Calculated properties

crystal	symmetry	system	theory	result
Hf4Al3	Cmmm	-	r2SCAN	electronic DOS in a window of about ±0.4 eV centered on the Fermi energy 0.439 states/eV per atom
NbWIr6	P-6m2, #187	periodic 1/1 multilayer	PBEsol	electronic DOS in a window of about ±0.4 eV centered on the Fermi energy 0.463 states/eV per atom
TiRhP	Pnma, #62	-	r²SCAN+SOC	electronic DOS in a window of about ±0.4 eV centered on the Fermi energy 0.347 states/eV per atom
TiNbAlN	P-6m2, #187	-	HSE03	electronic DOS in a window of about ±0.4 eV centered on the Fermi energy 0.381 states/eV per atom
Ba5Al6	P-6m2, #187	potassium substitutional on barium (5-fold site), 1 out of 15	BEEF-vdW	electronic DOS in a window of about ±0.4 eV centered on the Fermi energy 0.661 states/eV per atom
SrMg2CuIn	I4mm, #107	-	vdW-DF2	electronic DOS in a window of about ±0.4 eV centered on the Fermi energy 0.612 states/eV per atom
Sc6AlGaO	P4/nmm, #129	-	HSE03+SOC	electronic DOS in a window of about ±0.4 eV centered on the Fermi energy 0.868 states/eV per atom
MgCu2ZnO4	C2	-	r2SCAN	electronic DOS in a window of about ±0.4 eV centered on the Fermi energy 0.186 states/eV per atom; spin polarization near the Fermi level -7.76 %; largest atomic spin magnetic moment 0.643 Bohr magnetons; ΔE relative to the Pmm2 ordered structure (100% unlike pairs) -0.231 meV per atom